Simulation summary

- Mg11Mn2O13 [Immm]: Boltzmann equation in r2SCAN+U (remark: without scattering by spins) average lattice thermal conductivity at room temperature (r2SCAN+U) 18.66 W/m-K